[HSE06 with spin–orbit coupling] Zn0.9375Mg0.0625S0.3125Se0.6875/Ge heterojunction, strained to GaAs (110): valence band discontinuity ΔE_v (positive if higher in Zn0.9375Mg0.0625S0.3125Se0.6875) = -1.712 eV, theoretical band gap E_g of Zn0.9375Mg0.0625S0.3125Se0.6875 = 2.463 eV, theoretical band gap E_g of Ge = 0.711 eV
[a dielectric-dependent hybrid with spin–orbit coupling] PbHfO3/KTa0.25Nb0.75O3 on PbHfO3(001): valence band discontinuity ΔE_v (positive if higher in PbHfO3) = 0.425 eV, theoretical band gap E_g of PbHfO3 = 3.48 eV, theoretical band gap E_g of KTa0.25Nb0.75O3 = 2.79 eV
[a dielectric-dependent hybrid with spin–orbit coupling] β-Al0.75In0.5Ga0.75O3/β-Al0.5In0.25Ga1.25O3 heterojunction, strained to β-Al0.5In0.25Ga1.25O3 (010) (remark: this method failed a lab check: barrier for holes): valence band discontinuity ΔE_v (positive if higher in β-Al0.75In0.5Ga0.75O3) = -0.061 eV
[a dielectric-dependent hybrid with spin–orbit coupling] β-AlGa0.5In0.5O3/β-Ga1.75In0.25O3 heterojunction, strained to β-Ga1.75In0.25O3 (010) (remark: this method failed a lab check: barrier for holes): valence band discontinuity ΔE_v (positive if higher in β-AlGa0.5In0.5O3) = -0.0261 eV
[a dielectric-dependent hybrid with spin–orbit coupling] YInO3/KNb0.5Ta0.5O3 heterojunction, strained to YInO3 (001): valence band discontinuity ΔE_v (positive if higher in YInO3) = 0.0243 eV, theoretical band gap E_g of YInO3 = 4.80 eV, theoretical band gap E_g of KNb0.5Ta0.5O3 = 3.25 eV
[HSE06 with spin–orbit coupling] Cd0.5625Hg0.4375S/GaAs0.125P0.3125Sb0.5625 heterojunction, strained to Cd0.5625Hg0.4375S (110): valence band discontinuity ΔE_v (positive if higher in Cd0.5625Hg0.4375S) = -1.28 eV, theoretical band gap E_g of Cd0.5625Hg0.4375S = 1.27 eV, theoretical band gap E_g of GaAs0.125P0.3125Sb0.5625 = 0.883 eV
[a dielectric-dependent hybrid with spin–orbit coupling] SrGe0.25Sn0.75O3/CaZrO3 heterojunction, strained to SrTiO3 (001): valence band discontinuity ΔE_v (positive if higher in SrGe0.25Sn0.75O3) = -0.209 eV, theoretical band gap E_g of SrGe0.25Sn0.75O3 = 4.168 eV, theoretical band gap E_g of CaZrO3 = 6.229 eV
[HSE06 with spin–orbit coupling] InP/Hg0.25Cd0.75S0.9375Se0.0625 on InP(110): valence band discontinuity ΔE_v (positive if higher in InP) = 0.598 eV, theoretical band gap E_g of InP = 1.384 eV, theoretical band gap E_g of Hg0.25Cd0.75S0.9375Se0.0625 = 1.554 eV
[HSE06 with spin–orbit coupling] In0.625Ga0.375P0.875Sb0.125/ZnTe0.25Se0.75 heterojunction, strained to ZnTe0.25Se0.75 (110): valence band discontinuity ΔE_v (positive if higher in In0.625Ga0.375P0.875Sb0.125) = 0.537 eV, theoretical band gap E_g of In0.625Ga0.375P0.875Sb0.125 = 1.136 eV, theoretical band gap E_g of ZnTe0.25Se0.75 = 1.944 eV
[HSE06 with spin–orbit coupling] GaAs/ZnSe0.75S0.25 heterojunction, strained to GaAs (110): valence band discontinuity ΔE_v (positive if higher in GaAs) = 1.022 eV, theoretical band gap E_g of GaAs = 1.304 eV, theoretical band gap E_g of ZnSe0.75S0.25 = 2.367 eV
[a dielectric-dependent hybrid with spin–orbit coupling] β-Ga2O3/β-Al1.25In0.5Ga0.25O3 heterojunction, strained to β-Ga2O3 (−201) (remark: this method failed a lab check: barrier for holes): valence band discontinuity ΔE_v (positive if higher in β-Ga2O3) = -0.0884 eV
[a dielectric-dependent hybrid with spin–orbit coupling] LaSc0.5Ga0.5O3/CaSn0.75Zr0.25O3 heterojunction, strained to LaSc0.5Ga0.5O3 (001): valence band discontinuity ΔE_v (positive if higher in LaSc0.5Ga0.5O3) = 0.899 eV, theoretical band gap E_g of LaSc0.5Ga0.5O3 = 6.556 eV, theoretical band gap E_g of CaSn0.75Zr0.25O3 = 5.736 eV